Computed values

Q: What does SCAN give for BaTiS3 (Amm2)?
A: The unit cell volume is 227.5 Å³, the number of formula units Z is 2 and the volume per atom is 22.75 Å³.